Zr2RuPtSb2 in I-42d, conduction-band electrons
functional: HSE06 + spin-orbit coupling
(PF/τ)_max (300 K): 7.6 ×10¹⁰ W/(m K² s)
(PF/τ)_max (600 K): 22 ×10¹⁰ W/(m K² s)
(PF/τ)_max (900 K): 39 ×10¹⁰ W/(m K² s)

Ag2SiTe3 in Cmc2_1, hole carriers
functional: HSE06 + spin-orbit coupling
maximum PF/τ at 300 K with a Seebeck coefficient of at least 100 μV/K in magnitude: 5.8 ×10¹⁰ W/(m K² s)

CaZn(AsO4)(OH) in P2_12_12_1, conduction-band electrons
functional: r²SCAN + spin-orbit coupling
(PF/τ)_max (300 K): 2.7 ×10¹⁰ W/(m K² s)
(PF/τ)_max (600 K): 7.4 ×10¹⁰ W/(m K² s)
(PF/τ)_max (900 K): 13 ×10¹⁰ W/(m K² s)

Mg3N2 in Ia-3, holes
functional: r²SCAN + spin-orbit coupling
(PF/τ)_max (300 K): 21 ×10¹⁰ W/(m K² s)
(PF/τ)_max (600 K): 28 ×10¹⁰ W/(m K² s)
(PF/τ)_max (900 K): 31 ×10¹⁰ W/(m K² s)

Ca6ZrS8 in Fm-3m, hole carriers
functional: r²SCAN + spin-orbit coupling
(PF/τ)_max (300 K): 10 ×10¹⁰ W/(m K² s)
(PF/τ)_max (600 K): 27 ×10¹⁰ W/(m K² s)
(PF/τ)_max (900 K): 38 ×10¹⁰ W/(m K² s)

Ge3N4 in P31c, hole carriers
functional: HSE06 + spin-orbit coupling
(PF/τ)_max (300 K): 16 ×10¹⁰ W/(m K² s)
(PF/τ)_max (600 K): 21 ×10¹⁰ W/(m K² s)
(PF/τ)_max (900 K): 23 ×10¹⁰ W/(m K² s)

NH4In(HPO3)2 in P6_3mc, hole carriers
functional: HSE06 + spin-orbit coupling
(PF/τ)_max (300 K): 8.2 ×10¹⁰ W/(m K² s)
(PF/τ)_max (600 K): 14 ×10¹⁰ W/(m K² s)
(PF/τ)_max (900 K): 16 ×10¹⁰ W/(m K² s)

TiSe3 in P21/m, holes
functional: HSE06 + spin-orbit coupling
maximum PF/τ at 600 K with a Seebeck coefficient of at least 100 μV/K in magnitude: 16 ×10¹⁰ W/(m K² s)